DFT results

formula	space group	theory	result
NaMgH3	Pm-3m	r²SCAN	cell volume V 56.05 Å³; number of atoms in the cell 5
SnO2	C2/m, #12	r²SCAN	cell volume V 519.5 Å³; number of formula units Z 14